Calculated properties

Rb3KS2 (space group P-4m2) by BLYP -> average ε_∞ 3.111, static refractive index n(0) averaged over directions 1.764, optical birefringence (extraordinary minus ordinary) 0.000
Ba3SnS4 (space group Pmm2) by SG4 (remark: doubtful) -> average ε_∞ 6.908, static refractive index n(0) averaged over directions 2.628
KNaGe2H6 (space group Pm) by BLYP -> average ε_∞ 3.765, static refractive index n(0) averaged over directions 1.940
RbIBrCl (space group R3m) by DFT (LDA) -> average ε_∞ 3.625, static refractive index n(0) averaged over directions 1.904, optical birefringence (extraordinary minus ordinary) 0.560
Mg4Te3Se (space group Pmm2) by DFT-PBEsol -> average ε_∞ 5.447, static refractive index n(0) averaged over directions 2.334
bismuth tantalate (BiTaO4) (space group I4_1/a) by r2SCAN+D3(BJ) -> average ε_∞ 5.464, static refractive index n(0) averaged over directions 2.337, optical birefringence (extraordinary minus ordinary) -0.095
SnPbTi2O6 (space group I4mm) by DFT (LDA) -> average ε_∞ 6.600, static refractive index n(0) averaged over directions 2.569
CsZnP (space group P6_3/mmc) by DFT-PBEsol (remark: doubtful) -> average ε_∞ 8.778, static refractive index n(0) averaged over directions 2.963
zinc(II) selenide (ZnSe) (space group P6_3mc), -1.6% uniaxial strain along [11-20] by DFT-PBEsol (remark: doubtful) -> average ε_∞ 7.401, static refractive index n(0) averaged over directions 2.720 [observed: unstrained ZnSe (cubic, F-43m): refractive index 2.6 (single crystal, at 633 nm); unstrained ZnSe (phase not stated): electronic permittivity 5.9 (optical dielectric constant)]
Sc2S3 (space group P21/m) by r2SCAN+D3(BJ)-ATM -> average ε_∞ 6.702, static refractive index n(0) averaged over directions 2.589
InGa2Al2P5 (space group I-4m2) by DFT-PBEsol (remark: doubtful) -> average ε_∞ 9.821, static refractive index n(0) averaged over directions 3.134
SrTiIrGa (space group F-43m) by DFT-PBEsol (remark: doubtful) -> average ε_∞ 34.40, static refractive index n(0) averaged over directions 5.865